Simulation summary

DFT-r2SCAN gives Y2CuAg (Amm2) a hyperbolic bandwidth of 0.00 eV and a ⟨ε$_2$^inter⟩ (800–2500 nm) of 39.
r2SCAN+rVV10 shifted to the HSE06 gap gives triclinic C$_4$H$_{16}$Br$_3$CeO$_4$ (P$\bar{1}$) a RI (long-wavelength limit) of 1.54, a high-frequency relative permittivity of 2.39, a refractive index at a wavelength of 589 nm of 1.56, an optical birefringence (λ → ∞) of 0.051, an optical anisotropy Δn (589 nm) of 0.053 and an Abbe number of 72.
r2SCAN+rVV10 predicts that tetragonal Sb1 Se3 Sn4 (I4/mmm) has a hyperbolic bandwidth of 0.00 eV and a ⟨ε$_2$^inter⟩ (800–2500 nm) of 40.
MS-PBEl predicts that trigonal Cu3 Mg3 S4 Te2 (P3m1) (2 GPa) has an electronic DOS in a window of about ±0.4 eV centered on the Fermi energy of 0.561 states/eV per atom.
r2SCAN+rVV10 predicts that tetragonal copper indium diselenide (110) covered by tetragonal barium titanate (100), coincidence cell 2 has a minimum interfacial distance of 2.11 Å.
r2SCAN with HSE06 band edges predicts that a vacancy on the S sublattice in orthorhombic iridium sesquisulfide (Ir$_2$S$_3$) (Pbcn) (Wyckoff 4c, x = 0, y = 0.55, z = 0.25, in the chemical potential limit that most favors the defect) has a formation energy with the Fermi level at midgap of 2.28 eV.
DFT-r2SCAN predicts that orthorhombic Ge3 Mn1 V12 (Pmmm) has a modulus of rigidity of 92.6 GPa, a Young's modulus of 237 GPa, a Poisson ratio of 0.28, a volumetric mass density of 6.98 g/cm³, a bulk modulus under hydrostatic loading of 179 GPa and an elastic anisotropy index Aᵁ of 0.11.
DFT-HSE06 predicts that LuP₃O₉ (lutetium metaphosphate) (Cc) has a computed minimum vertical gap between the valence and conduction bands of 7.66 eV and a computed band gap including spin-orbit coupling of 7.64 eV.
r2SCAN+rVV10 gives the (01$\bar{1}$8) face of rhombohedral At4 Rb3 Tl1 (R$\bar{3}$m) an E$_{vac}$ − E$_{VBM}$ of 5.30 eV.
r2SCAN+rVV10 gives Rb3CeAc2Te6 (C2/m) an energy above the hull (EAH) of 3 meV atom⁻¹, an energy of cohesion of 4.19 eV/atom, a volumetric mass density of 5.34 g/cm³ and a formation energy with SOC of -1.720 eV/atom.
DFT-PBEsol predicts that SnGe3S4 (Pmmm) (at 1.5 GPa) has an electronic DOS in a window of about ±0.2 eV centered on the Fermi energy of 0.043 states/eV per atom.
r2SCAN+rVV10 gives the (131) face of orthorhombic Pt2 Sc1 Si1 (Cmcm) a workfunction of 4.35 eV.
DFT-r2SCAN predicts that cubic Cu1 Ga5 O8 (F$\bar{4}$3m) has an average QTAIM atomic volume of Cu of 12.5 Å^3, an average QTAIM atomic volume of Ga of 7.5 Å^3 and an average QTAIM atomic volume of O of 11.8 Å^3.
HSE06+SOC gives electron carriers in orthorhombic Ba1 O7 Sr1 Ta2 (Immm) a peak thermoelectric power factor per relaxation time at room temperature of 6.2 ×10¹⁰ W/(m K² s), a peak thermoelectric power factor per relaxation time at 600 K of 18 ×10¹⁰ W/(m K² s) and a peak thermoelectric power factor per relaxation time at 900 K of 29 ×10¹⁰ W/(m K² s).
DFT-r2SCAN predicts that tetragonal Bi2 Cl1 Eu1 O4 (P4/mmm) has an E$_f$ of -2.02 eV/atom.
DFT-r2SCAN predicts that VRhAu (I4mm) (on the lattice of NbRhAu) has a magnetization M of 0.28 μB/atom.
DFT-r2SCAN gives monoclinic Ag2 Ba6 Cu1 (P2$_1$/c) an atomic volume of 45.8 Å3/atom.
DFT-r2SCAN predicts that monoclinic Gd8 O8 Pb3 (C2/m) has a largest spin magnetic moment in an atom-centered sphere of 6.85 μ_B.
HSEsol gives tetragonal Cd1 Hg2 Te3 (I4/mmm) (cell parameters taken from Hg$_2$ZnTe$_3$) a computed electronic band gap of 0.00 eV.
r2SCAN+SOC predicts that holes in orthorhombic Ba3 C1 F7 O3 Sc1 (Cmcm) (remark: The holes are so heavy that they may hop rather than move in bands, which the calculation assumes) has a thermoelectric power at room temperature and a carrier density of 1e+18 cm⁻³ of 766 μV K⁻¹, a thermoelectric power at room temperature and a carrier density of 1e+19 cm⁻³ of 568 μV K⁻¹, a thermoelectric power at room temperature and a carrier density of 1e+20 cm⁻³ of 369 μV K⁻¹ and a thermoelectric power at room temperature and a carrier density of 1e+21 cm⁻³ of 168 μV K⁻¹.
DFT-PBEsol gives tetragonal Cu1 Sb3 Zr2 (P$\bar{4}$m2) (ε$_{biax}$ = +2% in the (001) plane, all other strains zero) an electronic DOS in a window of about ±0.2 eV centered on the Fermi energy of 0.574 states/eV per atom, a strain energy of 11.51 meV atom⁻¹ and a mean in-plane stress σ$_∥$ (positive = tensile) of 4.255 GPa.
DFT-r2SCAN predicts that antiperovskite Mn$_3$IrN has a L* of 78, a CIE a* of 0.00 and a metric chroma C*$_{ab}$ of 1.
DFT-r2SCAN predicts that triclinic As4 O7 (P$\bar{1}$) has an E$_f$ of -1.16 eV/atom.
DFT (LDA) gives Ti4AlSiN2 (P-6m2) (remark: doubtful: it includes the strain energy of another functional's geometry) an E$_f$ of -1.49 eV/atom.
DFT-r2SCAN gives tetragonal ordered Mg$_{0.5}$Hg$_{0.5}$SiP$_2$ (I$\bar{4}$) a lattice dilation term of the bandgap temperature coefficient at room temperature of -0.11 meV/K, a lattice expansion contribution to the zero-point renormalization of the band gap of -14 meV and a lattice-expansion term of the band-gap renormalisation at room temperature of -36 meV.
r2SCAN+rVV10 shifted to the HSE06 gap gives rhombohedral Ag3 As2 K3 (R$\bar{3}$m) a computed absorption edge offset above E$_g$ of 0.01 eV, a direct absorption onset at α = 10 μm⁻¹ of 2.26 eV, an α$_{dir}$(589 nm) of 8.3 per μm and a maximum theoretical PV efficiency for a 0.5-micrometer-thick absorber (direct absorption only) of 29.3 %.
DFT-r2SCAN gives rhombohedral Al1 B2 O6 Sc1 (R$\bar{3}$) a K$_0$ of 200 GPa.
DD-r2SCANH predicts that C10H16N2O3S4 (C2/c) has a computed electronic band gap of 5.13 eV.
DFT-r2SCAN predicts that monoclinic Br1 H2 Se2 Y1 (P2$_1$/m) has a magnetization M of 0.00 μB/atom.
r2SCAN+rVV10 predicts that hexagonal As1 Na1 Sr1 (P$\bar{6}$2m) has a ratio of bulk modulus to shear modulus of 1.29, a longitudinal wave speed c$_L$ of 4.52 km s⁻¹, a speed of sound (transverse waves) of 2.79 km s⁻¹, a Debye velocity of 3.08 km s⁻¹, a Debye temperature (Θ$_D$) of 307 K and a κ$_L$,min of 0.63 W/mK.
r2SCAN+rVV10 gives Rb2OsO2Cl4 (I4/mmm) an electron density-of-states effective mass of 13 m_e, an effective conduction band density of states (300 K) of 1.1e+21 per cm³, an energy of the next conduction band above the lowest one of 0.00 eV, a valence-band hole effective mass of 2.4 m_e, a m$_h$* (DOS) of 5.7 m_e and a N$_V$ (300 K) of 3.5e+20 per cm³.
DFT-r2SCAN gives the (110) face of tetragonal Cu1 Pt3 (P4/mmm) (3.9 Å thick film) a workfunction of 5.60 eV.